| compound | symmetry | functional | average volume per atom [Å³/atom] |
|---|---|---|---|
| CsCaDyCl6 | P312 | r²SCAN+rVV10 | 35.1 |